First-principles data

formula; space group; theory; result
BaVC; P4/nmm, no. 129; r²SCAN; "unit-cell volume 479.0 Å³; number of formula units Z 6; volume per atom 26.61 Å³"
Hf₂TiN₃; I4/mmm, no. 139; LDA; "volume of the unit cell 127.0 Å³; number of formula units Z 2; volume per atom 10.59 Å³"
Rb₂AgAuH₆; I4/mmm, no. 139; r²SCAN; "cell volume V (Z = 2) 323.4 Å³; volume per atom 16.17 Å³"
Mg₂La₂Ag₂Si₃Ge; C2, no. 5; vdW-DF2; volume of the conventional unit cell (20 atoms) 451.3 Å³
NaAl(SeO₄)₂; C2/m, no. 12; r²SCAN; "unit cell volume 302.9 Å³; number of formula units Z 2"
BeCu₂SiS₄; I-4, no. 82; PET-OMAD-S (machine-learned potential); "cell volume 259.5 Å³; number of atoms in the cell 16"
In₂GaAlP₄; Cm, no. 8; PET-OMat-S (machine-learned potential); "volume of the unit cell 375.2 Å³; number of formula units Z 2"
InWN₂; P-6m2, no. 187; r²SCAN; "unit cell volume 261.6 Å³; number of atoms in the cell 20; volume per atom 13.08 Å³"
Ge₂Sb₂Se₇; Cmcm, no. 63; r2SCAN+rVV10; cell volume V (44 atoms) 1280 Å³
Li₂CdSiSe₂Te₂; C2, no. 5; GGA-PBEsol; "cell volume 420.0 Å³; number of atoms in the cell 16"
Ti₅NbC₃N₃; P3m1, no. 156; SG4; "unit-cell volume 117.4 Å³; number of atoms in the cell 12"
LaPt; Pm-3m, no. 221; r²SCAN; "unit-cell volume 48.78 Å³; number of formula units Z 1; volume per atom 24.39 Å³"
CuSi₂N₃; Cmc2₁, no. 36; r2SCANh; "cell volume V 236.6 Å³; number of formula units Z 4"
B₄SbN₃; P-43m, no. 215; GGA-PBE; cell volume V (Z = 1) 70.86 Å³
InBN₂; P-6m2, no. 187; GGA-PBEsol; unit-cell volume (Z = 1) 46.03 Å³
dolomite-type SrB₂SnO₆; R-3, no. 148; SevenNet-0 (machine-learned potential); "conventional cell volume (hexagonal axes) 369.1 Å³; number of atoms in the cell 30"